Computed values

| Crystal | Symmetry | Functional | Remark | Result |
|---|---|---|---|---|
| D023 Ag3Mg | - | r2SCAN | - | cell volume 278.7 Å³; number of formula units Z 4 |
| monoclinic InCr2Sc6S3 | C2/m | PBEsol | not the ground state | unit cell volume (Z = 2) 462.8 Å³ |
| ZnWF6 | P312 | LDA | - | unit-cell volume (8 atoms) 92.94 Å³ |
| tetragonal InNd4SbS9 | P43212 | HSE06 | - | cell volume V (Z = 8) 2909 Å³ |
| Sn3SiO8 | Immm | rigid-ion Morse (force field) | - | unit cell volume 265.3 Å³; number of formula units Z 2; volume per atom 11.06 Å³ |
| triclinic Cd8S2Te5Se | P1 | HISS | - | unit-cell volume (16 atoms) 500.5 Å³ |
| trigonal Cu3TaTi2 | P3m1 | LDA | - | conventional cell volume (6 atoms) 82.96 Å³; volume per atom 13.83 Å³ |
| La7Ac2In3N3 | Cmmm | PBE | - | volume of the conventional unit cell 839.1 Å³; number of atoms in the cell 30 |